{"formula": "Ca3Zn3BiSb2H3", "sg": "R3", "xc": "PBEsol+U", "harmonic average of the effective mass of holes over crystal directions [mₑ]": 0.154}
{"formula": "ZrSe2O6", "sg": "P-3m1, No. 164", "case": "(0001) plane strained biaxially by -1.5%", "xc": "rev-vdW-DF2", "harmonic average of the effective mass of holes over crystal directions [mₑ]": 1.884, "ΔE vs. the undeformed cell [meV/atom]": 4.077, "average in-plane stress (tensile positive) [GPa]": -2.608}